| crystal | case | method | remark | result |
|---|---|---|---|---|
| a-Hf2Si2N2O5 | Si-site Ga | HSE | this method failed its lab check in oxides; a learned potential made the glass; the carrier often lies away from the defect | σ of ε(0/-1) − E_VBM over sites 0.26 eV; σ of ε(-1/-2) − E_VBM over sites 0.40 eV; σ of ε(-2/-3) − E_VBM over sites 0.46 eV |
| a-InGaZnO4 | Ga-site Ir | HSE | this method failed its lab check; a learned potential made the glass; often metastable | σ of ε(0/-1) − E_VBM over sites 0.61 eV; σ of ε(-1/-2) − E_VBM over sites 0.50 eV; σ of ε(0/-2) − E_VBM over sites 0.46 eV |